Simulation summary

With PBEsol+U, we obtain for Cd1 S1 Se4 Zn4 in Imm2 a unit-cell volume of 443.4 Å³ and a number of atoms in the cell of 20.
With DFT (PBEsol), we obtain for Mg4La2PdPt in Amm2 a unit-cell volume of 366.9 Å³, a number of atoms in the cell of 16 and a volume per atom of 22.93 Å³.
With MACE-MPA-0 (machine-learned potential), we obtain for MgSiO3 in C2/m a unit-cell volume of 208.4 Å³, a number of atoms in the cell of 20 and a volume per atom of 10.42 Å³.
With r2SCAN+U, we obtain for trititanium pentaoxide in Cmc2₁ a unit-cell volume (32 atoms) of 379.8 Å³ and a volume per atom of 11.87 Å³.
With r2SCAN+rVV10, we obtain for CaCd₅Cl₁₂ (calcium cadmium chloride) in C2/m a unit-cell volume of 903.2 Å³, a number of atoms in the cell of 36 and a volume per atom of 25.09 Å³.
With DFT (r2SCAN), we obtain for intermetallic Ir₅Co₃ in P4/mmm a unit-cell volume of 104.5 Å³, a number of formula units Z of 1 and a volume per atom of 13.06 Å³.
With PBE+D3(BJ), we obtain for WSSe in P-3m1 a unit-cell volume (Z = 2) of 111.7 Å³ and a volume per atom of 18.61 Å³.
Calculations on C1 Cs1 Na1 O3 in C222₁ with DFT (r2SCAN) yield a unit-cell volume of 414.7 Å³ and a number of atoms in the cell of 24.
With DFT (PBE), we obtain for Ge1 Ir3 Si3 Zr1 in Pm a unit-cell volume (8 atoms) of 127.7 Å³.
Calculations on intermetallic VNi₅ in P1̄ with MACE-MPA-0 (machine-learned potential) yield a unit-cell volume of 66.96 Å³ and a number of formula units Z of 1.
With hybrid DFT (HSE06), we obtain for BaPtZn3 in I4mm a unit-cell volume (10 atoms) of 220.4 Å³.
Calculations on B2 P3 Sc1 in Cmcm with rev-vdW-DF2 yield a unit-cell volume of 338.4 Å³, a number of formula units Z of 4 and a volume per atom of 14.10 Å³.
Calculations on wurtzite SiGe in P63mc with rSCAN yield a unit-cell volume of 85.63 Å³, a number of atoms in the cell of 4 and a volume per atom of 21.41 Å³.
With DFT (r2SCAN), we obtain for Fe3GaAl in R-3m a unit-cell volume (hexagonal axes, 30 atoms) of 409.8 Å³ and a volume per atom of 13.66 Å³.
With AM05, we obtain for magnesium tetraphosphide in P2₁/c a unit-cell volume of 194.1 Å³ and a number of atoms in the cell of 10.
With DFT (r2SCAN), we obtain for Fe9Rh7 in Pm-3m a unit-cell volume (Z = 1) of 211.7 Å³ and a volume per atom of 13.23 Å³.